DFT results

SnSiO3 (R-3, rhombohedral) | r²SCAN-L | conduction-band effective mass: 0.90 m_0
silver antimony disulfide (AgSbS2) (P2/c, monoclinic) | DFT (r2SCAN) | conduction-band effective mass: 0.45 m_0
AsS5F (P1, triclinic) | HSE06+D3(BJ) | conduction-band effective mass: 0.67 m_0
KSb5S8 (Pc, monoclinic) | r²SCAN+rVV10 | conduction-band effective mass: 1.20 m_0
Cd2ZnAsI3 (Pm) | r²SCAN+rVV10 | conduction-band effective mass: 0.18 m_0
MgZn2S3 (P3m1, trigonal) | rSCAN | conduction-band effective mass: 0.21 m_0
VP4O12 (Pbcn) | r²SCAN+U | conduction-band effective mass: 16.00 m_0
C6H8CaO7 (C2/m, monoclinic) | r²SCAN+rVV10 | conduction-band effective mass: 6.00 m_0